We ran DFT (r2SCAN) on Rb3W2O8 (P-1) and found that its computed band gap E_g is 3.60 eV.
We ran DFT (r2SCAN) on Mg2GaPN4 (Pmn2_1) and found that its static relative permittivity is 8.7.
When Rb3TaSeTe3 (R3m) is calculated with N12, the computed min. direct gap is 1.453 eV.
We ran r2SCAN+U on AcNiReO6 (P312) and found that its m_h (∥ ab) is 3.8 mₑ and its hole effective mass along the c axis is 6.1 mₑ.
We ran DFT (PBEsol) on Ti3Zn (P6_3/mmc) and found that its lowest optical phonon frequency at Γ (imaginary shown as negative) is 115.8 cm^-1.
When Mg2TeS (R3m) is calculated with r2SCAN+rVV10, the ratio of bulk to shear moduli (K/G) is 2.85, the longitudinal wave velocity is 4.67 km/s, the v_t is 2.28 km/s, the average acoustic velocity is 2.56 km/s, the Θ_D is 252 K and the theoretical minimum κ_L is 0.56 W m-1 K-1.
We ran DFT (r2SCAN) on Sr2MgZn3Sn4 (P-4m2) and found that its volume-normalised absorption cross-section of a small spherical particle in water over 400–700 nm is 10 μm²/μm³ and its volume-normalised absorption cross-section of a small spherical particle in water over 700–1350 nm is 6.6 μm²/μm³.
When the (010) surface of TiV2C2 (Immm) (4.0 Å film) is calculated with DFT (r2SCAN), the mean NN distance is 2.009 angstrom, the height difference between the highest and lowest nuclei in the film is 2.266 angstrom and the min. internuclear distance is 1.965 angstrom.
When Sr2P4O12·6H2O (P-1) is calculated with r2SCAN shifted to the HSE06 gap, the long-wavelength refractive index is 1.54, the electronic dielectric constant is 2.36, the refractive index n (λ = 589 nm) is 1.55, the optical anisotropy Δn in the long-wavelength limit is 0.027, the refractive-index anisotropy at 589 nm is 0.027 and the V_d is 85.
We ran DFT (r2SCAN) on La2NiSi (Amm2) and found that its ε_2^inter(3 eV) is 13 and its ε_2^inter(5 eV) is 6.4.
When LiPO3 (P2_1/c) is calculated with DFT (r2SCAN), the hull distance is 0.0 meV/atom, the atomisation energy per atom is 5.15 eV atom⁻¹ and the crystallographic density D_x is 2.40 g/cm³. In the lab, LiPO3 (monoclinic, P2/c) shows a density of 2.461 g/cm³.
When Si on B's site in LaSiBO5 (P31) is calculated with r2SCAN with HSE06 band edges, the emission linewidth at 300 K for hole capture by the -1 charge state is 0.86 eV.
When TiSnO4 (Cmmm) is calculated with r2SCAN+rVV10, the mean atomic volume is 11.2 Å3/atom.
We ran DFT (r2SCAN) on BeCdSn2P4 (I-4) (temp. 600 K) and found that its phonon thermal conductivity along the a axis is 8.1 W m-1 K-1, its lattice thermal conductivity along the b axis is 8.1 W m-1 K-1 and its κ_L,c is 7.5 W m-1 K-1.
When YTeAt (Pmmn) is calculated with r2SCAN+rVV10, the ΔH_f is -1.53 eV atom⁻¹.
We ran DFT (r2SCAN) on CaPd4Au8 (I4/mmm) and found that its optical reflectivity R at 450 nm is 50 %, its optical reflectivity R at 550 nm is 52 %, its optical reflectivity R at 633 nm is 53 % and its optical reflectivity R at 650 nm is 55 %.
When ScZrPd6 (P4/mmm) is calculated with DFT (r2SCAN) (remark: metallic, and in good metals electrons carry most of the heat), the Wiedemann–Franz estimate of κ_e at T = 300 K is 100 W m-1 K-1, the ratio of bulk to shear moduli (K/G) is 2.12, the longitudinal wave velocity is 5.27 km/s, the v_t is 2.84 km/s, the average acoustic velocity is 3.17 km/s, the Θ_D is 376 K and the theoretical minimum κ_L is 0.97 W m-1 K-1.
We ran hybrid DFT (HSE06) on ZnTiSn(PO4)3 (R3c) and found that its computed E_g (direct) is 2.20 eV and its computed E_g (with SOC) is 2.20 eV.
When F incorporated on the O sublattice in RbLuO2 (R-3m) (Δμ at the growth limit of lowest defect ΔH_f) is calculated with r2SCAN with HSE06 band edges (remark: further charges may be stable), the midgap formation energy is 0.27 eV.
When Ru2B (P6_3/mmc) (spin-orbit: if heavy) is calculated with r2SCAN with the coupling to phonons, the γ (r2SCAN, with SOC correction if any) is 3.78 mJ/(mol K²).
We ran DFT (r2SCAN) on Sc2CuZn (Fm-3m) and found that its ε_2^inter(3 eV) is 9.7 and its ε_2^inter(5 eV) is 8.9.
We ran DFT (r2SCAN) on LuTiGe (P4/nmm) and found that its mean atomic volume is 19.9 Å3/atom.
We ran DFT (r2SCAN) on MnV3S8 (P63mc) (at 300 K) and found that its frequency at 50% cumulative lattice thermal conductivity for 100 nm grains is 58 cm^-1 and its frequency at 90% cumulative lattice thermal conductivity for 100 nm grains is 109 cm^-1.
When PbHfO3 (R3m) (under 15 GPa pressure) is calculated with hybrid DFT (HSE06) (remark: doubtful: two programs disagree under PBEsol), the shortest bond length from Pb to its first coordination sphere is 2.443 angstrom and the maximum distance from Pb to its first-shell neighbors is 2.443 angstrom.